First-principles data

## KYS<sub>2</sub> [R-3m], +2% (11-20) biaxial strain, out-of-plane dimension fixed
DD-r²SCANH results
calculated min. direct gap: 4.941 eV